Simulation summary

r2SCAN+SOC run on velikite (Cu₂HgSnS₄) finished: unit cell volume = 340.2 Å³, number of atoms in the cell = 16
HSE06 hybrid DFT run on Fr₄ClBr₃ (space group No. 221) finished: unit cell volume = 408.8 Å³, number of formula units Z = 1
EAM (force field) run on MoCoNi₂ (space group No. 139) finished: unit cell volume (Z = 2) = 96.08 Å³
HSE06 hybrid DFT run on MgTl₂Cl₄ (space group No. 12) finished: unit cell volume = 393.6 Å³, number of formula units Z = 2, volume per atom = 28.12 Å³